crystal	space group	method	result
In2SSe2	No. 12	LDA	volume of the conventional unit cell 526.6 Å³; number of formula units Z 4
Sr2Pt4Si3	No. 119	PET-OMat-S (machine-learned potential)	volume of the conventional unit cell (18 atoms) 357.8 Å³; volume per atom 19.88 Å³
Zr3Ni4BiAsSb2	No. 23	r²SCAN	volume of the conventional unit cell 435.4 Å³; number of formula units Z 2
Ta3Nb3AsP5	No. 8	r²SCAN	volume of the conventional unit cell 386.6 Å³; number of atoms in the cell 24
NbMo	No. 12	HSE06	volume of the conventional unit cell 197.9 Å³; number of formula units Z 6; volume per atom 16.49 Å³
ZrZn	Pm-3m	GGA-PBE	volume of the conventional unit cell 37.20 Å³; number of formula units Z 1
Rb3LiAg2Sb2	No. 6	MACE-MPA-0 (machine-learned potential)	volume of the conventional unit cell 285.5 Å³; number of formula units Z 1
FeOsIr4	P4/mmm	r²SCAN	volume of the conventional unit cell 82.98 Å³; number of formula units Z 1
RbKSrCr2O8	R3m	r²SCAN	volume of the conventional unit cell (hexagonal axes) 602.7 Å³; number of atoms in the cell 39; volume per atom 15.45 Å³
Au4Cu4Ge	I4/mmm	MACE-MPA-0 (machine-learned potential)	volume of the conventional unit cell (18 atoms) 278.8 Å³
MgHfNi2	Cmmm	GGA-PBEsol	volume of the conventional unit cell 120.2 Å³; number of atoms in the cell 8; volume per atom 15.02 Å³
Y5CuIn4	No. 123	GGA-PBEsol	volume of the conventional unit cell (Z = 1) 242.7 Å³
vacancy-ordered double perovskite Rb2SnBr6	Fm-3m	r2SCAN+rVV10	volume of the conventional unit cell 1187 Å³; number of atoms in the cell 36
Mo3ReS5Te2Se	No. 6	rev-vdW-DF2	volume of the conventional unit cell (Z = 1) 238.4 Å³
A15 Nb3Au	-	PET-OMat-S (machine-learned potential)	volume of the conventional unit cell 144.1 Å³; number of formula units Z 2
Ti6SiC2F6	No. 162	r2SCAN+D3(BJ)	volume of the conventional unit cell 180.1 Å³; number of formula units Z 1; volume per atom 12.00 Å³
TaVO5	No. 14	r2SCAN+rVV10	volume of the conventional unit cell (Z = 8) 887.6 Å³
Zn4SSe2Te	No. 5	PET-OMat-S (machine-learned potential)	volume of the conventional unit cell 385.8 Å³; number of formula units Z 2
Rh3B	Cmcm	r²SCAN	volume of the conventional unit cell 191.7 Å³; number of atoms in the cell 16
NaMn2AcO6	Fm-3m	r²SCAN	volume of the conventional unit cell (Z = 4) 435.6 Å³; volume per atom 10.89 Å³
LaPbP	P-6m2	AM05	volume of the conventional unit cell 78.50 Å³; number of atoms in the cell 3
InSc5N6	No. 155	PET-OMat-S (machine-learned potential)	volume of the conventional unit cell (hexagonal axes) 498.7 Å³; number of formula units Z 3
LiTiPtIn	No. 216	PET-OMat-S (machine-learned potential)	volume of the conventional unit cell 258.5 Å³; number of formula units Z 4; volume per atom 16.16 Å³
FeAg3InAl5	No. 156	GGA-PBE	volume of the conventional unit cell 177.0 Å³; number of formula units Z 1
BaBe2GaP3	P42/mmc	r²SCAN	volume of the conventional unit cell 264.7 Å³; number of atoms in the cell 14; volume per atom 18.91 Å³
Fr4CuBr3	No. 65	r2SCAN+D3(BJ)	volume of the conventional unit cell (16 atoms) 811.6 Å³; volume per atom 50.73 Å³
Sn2S3Te	P-3m1	rVV10	volume of the conventional unit cell (12 atoms) 314.2 Å³
WIrCo2	Amm2	MACE-MPA-0 (machine-learned potential)	volume of the conventional unit cell 205.1 Å³; number of formula units Z 4; volume per atom 12.82 Å³
3C-aluminium nitride	-	MEAM (force field)	volume of the conventional unit cell (8 atoms) 83.17 Å³
KTlSn2O3	No. 198	r²SCAN	volume of the conventional unit cell 604.2 Å³; number of formula units Z 4
CaGa2B2O7	No. 167	GGA-PBEsol	volume of the conventional unit cell (hexagonal axes, Z = 6) 988.0 Å³
(NH4)3Zn5In2F15	No. 5	r²SCAN	volume of the conventional unit cell (Z = 2) 692.6 Å³